First-principles data

Within PBE0, the C(O)-Ti(Zr) associate in monoclinic ZrO2 (P2_1/c) (remark: the host may rearrange around C_O–Ti_Zr(+6); C_O–Ti_Zr(+6) may not be converged; C_O(+6) may not be converged) is found to have a binding energy (positive if they attract) (C_O(+6) + Ti_Zr(0) → C_O–Ti_Zr(+6)) of 0.75 eV. The Sr(Hf)-Y(Hf) associate in ZrHfO4 (Pc) (an ordered alloy) was studied in PBE0 (remark: the host may rearrange around Sr_Hf–Y_Hf(+1); the host may rearrange around Sr_Hf(+1)), where its binding energy (positive if they attract) (Sr_Hf(+1) + Y_Hf(0) → Sr_Hf–Y_Hf(+1)) equals 0.41 eV. Within HSE06 hybrid DFT, B on Si's site next to Mg on Si's site in alpha-quartz SiO2 (P3221) is found to have a binding energy (positive if they attract) (B_Si(-1) + Mg_Si(-1) → B_Si–Mg_Si(-2)) of 0.32 eV. Within HSE06 hybrid DFT, the Al(Si)-Si(i) associate in c-Si (remark: Al_Si–Si_i(+1) has rearranged away from the named sites) is found to have a binding energy (positive if they attract) (Fermi level at mid-gap) of 1.89 eV, a binding energy (positive if they attract) (Fermi level at the conduction band's bottom) of 0.87 eV and a binding energy (positive if they attract) (between neutral defects) of 2.06 eV. The Sn(Hf)-Li(i) associate in monoclinic HfO2 was studied in HSE06 hybrid DFT, where its binding energy (positive if they attract) (Fermi level at the host's own trapped hole's level) equals 0.16 eV, its binding energy (positive if they attract) (Fermi level at mid-gap) equals 0.21 eV and its binding energy (positive if they attract) (between neutral defects) equals 1.10 eV.